Calculations on holes in tetragonal magnesium zinc selenide (MgZnSe2) (P-4m2) with r²SCAN + spin-orbit coupling yield a Seebeck coefficient at 300 K and a carrier concentration of 1e+18 cm⁻³ of 550 uV/K, a Seebeck coefficient at 300 K and a carrier concentration of 1e+19 cm⁻³ of 354 uV/K, a Seebeck coefficient at 300 K and a carrier concentration of 1e+20 cm⁻³ of 172 uV/K and a Seebeck coefficient at 300 K and a carrier concentration of 1e+21 cm⁻³ of 59 uV/K.
Calculations on TaMoIr2 (P4/mmm) with r2SCAN yield a DOS at EF with SOC of 0.72 per eV per atom.